{"formula": "SrPbO3", "sg": "R-3", "xc": "DFT (r2SCAN)", "unit cell volume (hexagonal axes) [Å³]": 477.9, "number of formula units Z": 6}